compound  symmetry  method  remark  result
PbTiS3  Pm-3m  r2SCAN  -  cell volume V 107.8 Å³; number of formula units Z 1
Cu3Pd4Pt2  No. 12  r2SCAN  -  cell volume V 250.9 Å³; number of formula units Z 2
BiIn2LaO6  No. 155  PBEsol  -  cell volume V (hexagonal axes) 415.7 Å³; number of formula units Z 3
O2Si  No. 56  CHGNet 0.3.0 (machine-learned potential)  -  cell volume V 336.3 Å³; number of formula units Z 8; volume per atom 14.01 Å³
ZrPd6Ga  P4/mmm  r2SCAN  -  cell volume V 122.7 Å³; number of atoms in the cell 8
HfTi3O8  Immm  PBEsol  -  cell volume V 260.3 Å³; number of formula units Z 2
Al4GaInN6  No. 8  r2SCAN  -  cell volume V 272.3 Å³; number of formula units Z 2
F6NiTa  No. 139  PBEsol  -  cell volume V 261.0 Å³; number of atoms in the cell 16
Ge2NiPd  No. 31  PET-OMat-S (machine-learned potential)  -  cell volume V (Z = 2) 121.8 Å³
rock-salt PbS  -  PET-OMAD-S (machine-learned potential)  -  cell volume V 205.9 Å³; number of atoms in the cell 8
AlN4Sc2Y  No. 8  HSE06  -  cell volume V 563.6 Å³; number of atoms in the cell 48
CrGaNi14  No. 123  r2SCAN  -  cell volume V 173.0 Å³; number of atoms in the cell 16
NbPdRh2  No. 123  HSE06  -  cell volume V 57.97 Å³; number of atoms in the cell 4
As4GeK3RbSn  No. 1  PBEsol  -  cell volume V (10 atoms) 324.6 Å³
Ir4P4TeS3  R3  LDA  -  cell volume V (hexagonal axes) 565.5 Å³; number of formula units Z 3
Fe2MnNi2  No. 12  PBEsol  doubtful  cell volume V 103.2 Å³; number of atoms in the cell 10
Zn4RuO6  R-3c  PBEsol  -  cell volume V (hexagonal axes, Z = 6) 767.7 Å³
PSiTa  No. 129  r2SCAN  -  cell volume V (Z = 2) 90.48 Å³
C14H18Br2N2Pd  No. 2  r2SCAN+rVV10  -  cell volume V 368.1 Å³; number of atoms in the cell 37
BaGa2O4  No. 88  HSE06  -  cell volume V 392.2 Å³; number of formula units Z 4
Ca4AgSnN2  Amm2  PET-OMAD-S (machine-learned potential)  -  cell volume V (Z = 2) 328.6 Å³
Si4C3Ge  Amm2  PET-MAD-S 1.6 (machine-learned potential)  -  cell volume V (16 atoms) 200.5 Å³
SiTa4Te4  No. 55  r2SCAN+rVV10  -  cell volume V (36 atoms) 942.5 Å³
Ir3AuSn4  P21/c  r2SCAN  -  cell volume V (Z = 4) 643.2 Å³